At the DFT (r2SCAN) level, Rb3AsO3S (P2_1/m, #11) shows a principal EFG component Vzz at the As site of 5.68 ×10²¹ V/m², a (Vxx − Vyy)/Vzz at the As site of 0.23, a magnitude of the As quadrupole coupling constant of 42.7 MHz, a highest nuclear quadrupole resonance frequency of arsenic of 21.6 MHz, a principal EFG component Vzz at the S site of 17.8 ×10²¹ V/m² and a (Vxx − Vyy)/Vzz at the S site of 0.02.

According to DFT (r2SCAN), ScCo2NiB (P4/mmm, #123) has a principal EFG component Vzz at the B site of -0.02 ×10²¹ V/m².

According to DFT (r2SCAN), Nd2ZrSe5 (Pnma, #62) has a principal EFG component Vzz at the Zr site of -4.42 ×10²¹ V/m², a (Vxx − Vyy)/Vzz at the Zr site of 0.97, a magnitude of the Zr quadrupole coupling constant of 18.8 MHz and a highest nuclear quadrupole resonance frequency of zirconium of 5.01 MHz.

According to DFT (r2SCAN), La2Ir3AuSb4 (P-4m2, #115) has a principal EFG component Vzz at the La site of -1.90 ×10²¹ V/m², a (Vxx − Vyy)/Vzz at the La site of 0.48, a magnitude of the La quadrupole coupling constant of 9.46 MHz and a highest nuclear quadrupole resonance frequency of lanthanum of 1.98 MHz.

According to r2SCAN+rVV10, KTlZnCl6 (P312) has a principal EFG component Vzz at the K site of -0.78 ×10²¹ V/m², a (Vxx − Vyy)/Vzz at the K site of 0.00, a magnitude of the K quadrupole coupling constant of 1.14 MHz, a highest nuclear quadrupole resonance frequency of potassium of 0.572 MHz, a principal EFG component Vzz at the Tl site of 2.14 ×10²¹ V/m² and a (Vxx − Vyy)/Vzz at the Tl site of 0.00.

According to r2SCAN+rVV10, YInTeS (R3m) has a principal EFG component Vzz at the Te site of 6.41 ×10²¹ V/m², a (Vxx − Vyy)/Vzz at the Te site of 0.00, a principal EFG component Vzz at the S site of -0.022 ×10²¹ V/m², a (Vxx − Vyy)/Vzz at the S site of 0.00, a magnitude of the S quadrupole coupling constant of 0.036 MHz and a highest nuclear quadrupole resonance frequency of sulfur of 0.018 MHz.

At the DFT (r2SCAN) level, Sr3Au3Ga (C2/m, #12) shows a principal EFG component Vzz at the Ga site of 5.91 ×10²¹ V/m², a (Vxx − Vyy)/Vzz at the Ga site of 0.24, a magnitude of the Ga quadrupole coupling constant of 24.5 MHz and a highest nuclear quadrupole resonance frequency of gallium of 12.3 MHz.

At the DFT (r2SCAN) level, Zr2TiRh5 (Pbam) shows a principal EFG component Vzz at the Zr site of -0.88 ×10²¹ V/m², a (Vxx − Vyy)/Vzz at the Zr site of 0.22, a magnitude of the Zr quadrupole coupling constant of 3.73 MHz, a highest nuclear quadrupole resonance frequency of zirconium of 1.11 MHz, a principal EFG component Vzz at the Ti site of 2.69 ×10²¹ V/m² and a (Vxx − Vyy)/Vzz at the Ti site of 0.60.

According to DFT (r2SCAN), Ni3Cu (P4/mmm) has a principal EFG component Vzz at the Cu site of -0.21 ×10²¹ V/m², a (Vxx − Vyy)/Vzz at the Cu site of 0.00, a magnitude of the Cu quadrupole coupling constant of 1.11 MHz and a highest nuclear quadrupole resonance frequency of copper of 0.554 MHz.

According to DFT (r2SCAN), LaYF6 (P4_2/m, #84) has a principal EFG component Vzz at the La site of -18.5 ×10²¹ V/m², a (Vxx − Vyy)/Vzz at the La site of 0.80, a magnitude of the La quadrupole coupling constant of 92.2 MHz, a highest nuclear quadrupole resonance frequency of lanthanum of 18.4 MHz, a principal EFG component Vzz at the Y site of 5.79 ×10²¹ V/m² and a (Vxx − Vyy)/Vzz at the Y site of 0.00.

At the DFT (r2SCAN) level, BaCaSiO4 (P21/m) shows a principal EFG component Vzz at the Ba site of -13.8 ×10²¹ V/m², a (Vxx − Vyy)/Vzz at the Ba site of 0.09, a magnitude of the Ba quadrupole coupling constant of 78.8 MHz, a highest nuclear quadrupole resonance frequency of barium of 39.5 MHz, a principal EFG component Vzz at the Ca site of -1.94 ×10²¹ V/m² and a (Vxx − Vyy)/Vzz at the Ca site of 0.92.

At the r2SCAN+U level, BaLa2Co3O9 (P-3) shows a principal EFG component Vzz at the Ba site of 8.15 ×10²¹ V/m², a (Vxx − Vyy)/Vzz at the Ba site of 0.02, a magnitude of the Ba quadrupole coupling constant of 46.5 MHz, a highest nuclear quadrupole resonance frequency of barium of 23.2 MHz, a principal EFG component Vzz at the La site of -1.96 ×10²¹ V/m² and a (Vxx − Vyy)/Vzz at the La site of 0.54.